Sr3AlAs3 (space group Cmce)
functional: r2SCAN and r2SCAN+rVV10
static dielectric constant κ: 15.6

Se2F (space group C2/m)
functional: rev-vdW-DF2
remark: without LO-TO splitting
maximum zone-center phonon frequency (no LO-TO splitting): 292 cm⁻¹

Ni2B(101) with a Pt(111) overlayer
functional: r2SCAN+rVV10
interfacial work of separation: 4.33 J m-2
effective work of adhesion min(W_sep, 2γ_metal): 4.20 J m-2
angle of contact: 0 degrees
interlayer distance at the interface: 1.59 Å

ZnPd3O6 (space group Cmmm)
functional: r2SCAN
me* (DOS): 0.66 mₑ
effective density of states in the conduction band at 300 K: 1.4e+19 cm⁻³
energy difference between the first and second conduction bands: 0.27 eV
hole effective mass: 1.3 mₑ
mdh*: 2.7 mₑ
Nv at 300 K: 1.1e+20 cm⁻³

Cs2Te3 (space group Cmc21)
functional: at 0 K, r2SCAN
largest linear electro-optic coefficient at constant strain: 55.99 pm/V
highest ratio of constant-strain n³r to relative permittivity along the field: 111.21 pm/V
constant-strain EO figure of merit n³r in the most favorable direction: 1178.7 pm/V

(10-14)-oriented GeAs2Se4 surface (space group R-3m), Se-terminated, with As beneath, from the bulk band edges
functional: r2SCAN+rVV10
surface IP: 4.99 eV

LiBaFeF6 (space group P312)
functional: HSE06
largest sphere-integrated Fe moment magnitude: 4.12 Bohr magnetons

LaPt2GaSi (space group P4/nmm)
functional: r2SCAN
shear modulus: 39 GPa
Young's modulus E: 108 GPa

Mg6Zn2Sn (space group Immm)
functional: r2SCAN
⟨V_Bader⟩(Mg): 9.4 Å³
⟨V_Bader⟩(Zn): 38.9 Å³
⟨V_Bader⟩(Sn): 54.2 Å³

BaAuZn2 (space group Cmcm)
functional: r2SCAN
EFG asymmetry (Ba): 1
absolute value of the nuclear quadrupole coupling constant of barium: 53.3 MHz
maximum barium nuclear quadrupole resonance (NQR) frequency: 30.7 MHz
principal EFG component Vzz at the Zn site: 4.81 ×10²¹ V/m²
EFG asymmetry (Zn): 0.21

Cu3Mo2O8(OH)2 (space group P-1)
functional: r2SCAN+U
θCW: 3.3 K

ZrVPd6 (space group P4/mmm)
functional: r2SCAN
zirconium 4d occupation number per atom: 2.8
normalized first moment of the occupied Zr 4d projected density of states about EF: -3.27 eV
vanadium 3d occupation number per atom: 3.6
normalized first moment of the occupied V 3d projected density of states about EF: -1.82 eV
palladium 4d occupation number per atom: 9.3
normalized first moment of the occupied Pd 4d projected density of states about EF: -3.19 eV

Tl2PaCl6 (space group P21/c)
functional: r2SCAN+rVV10
⟨q_Bader⟩(Tl): 0.78 e
⟨q_Bader⟩(Pa): 2.47 e
⟨q_Bader⟩(Cl): -0.67 e

CoMn3O8 (space group R-3m)
functional: r2SCAN+U
absolute value of the nuclear quadrupole coupling constant of manganese: 22.0 MHz
maximum manganese nuclear quadrupole resonance (NQR) frequency: 6.59 MHz

CaZr2TeO8 (space group Cmmm), O vacancy, site 4i at 0 0.32 0
functional: r2SCAN with HSE06 band edges
unpaired electron count at charge +2: 0.00
unpaired electron count at charge +1: 1
unpaired electron count at charge 0: 0.00

R3m CsGeI3(11-20)/Fm-3m CaO(100)
functional: r2SCAN+rVV10 with HSE06 band edges
valence band offset Ev(film) − Ev(substrate): 0.190 eV
conduction band offset Ec(film) − Ec(substrate): -4.05 eV

PbF4 (space group I4/mmm), (001) biaxial strain, ε = +0.5%
functional: rev-vdW-DF2
wavenumber of the lowest-lying optical phonon at the Brillouin zone centre (negative if imaginary): 108.4 cm⁻¹

InAl2As3 (space group Cc)
functional: r2SCAN+rVV10
root-mean-square displacement of In along one axis at 298 K: 0.103 Å
root-mean-square displacement of Al along one axis at 298 K: 0.096 Å
root-mean-square displacement of As along one axis at 298 K: 0.092 Å

La4Ru3 (space group C2/m)
functional: r2SCAN
C44: 9.1 GPa
C55: 17.0 GPa
C66: 6.8 GPa
C15: -2.9 GPa
C25: -2.8 GPa
C35: -0.9 GPa

IrPTe (space group Pbca), electrons
functional: HSE06 + SOC
(S²σ/τ)_max at T = 300 K: 6.9 ×10¹⁰ W/(m K² s)
(S²σ/τ)_max at T = 600 K: 19 ×10¹⁰ W/(m K² s)
(S²σ/τ)_max at T = 900 K: 32 ×10¹⁰ W/(m K² s)

Al2SbAs (space group P-4m2), interstitial Sb, at the defect's most favorable μ limit
functional: r2SCAN+rVV10 with HSE06 band edges
E_form at the VBM (q = +3): 2.35 eV
E_form at the VBM (q = +2): 2.58 eV
E_form at the VBM (q = 0): 3.40 eV

DyI3 (space group C2/m)
functional: r2SCAN+rVV10
formation energy from the elements: -1.61 eV atom⁻¹
observed: DyI3 (β): formation enthalpy = -144.5 kcal/mol (298 K)

Ag3ZrCl7 (space group Cm)
functional: r2SCAN+rVV10
conduction-band effective mass: 2.20 mₑ

Li2ThSnSe4 (space group P2/m)
functional: SCAN
remark: doubtful: it includes the strain energy of another functional's geometry
formation energy from the elements: -1.33 eV atom⁻¹